Calculated properties

Zr6RuCu5 intermetallic in Cmmm by r2SCAN meta-GGA => unscreened plasma frequency 3.45 eV, Fermi-surface rms average of vF 3.03 ×10⁵ m/s, ρ·λ 13.9 ×10⁻¹⁶ Ω m², lowest plasma frequency ωp 3.37 eV, maximum Drude plasma frequency 3.49 eV, product of resistivity and electron mean free path along the most favourable axis 13.7 ×10⁻¹⁶ Ω m²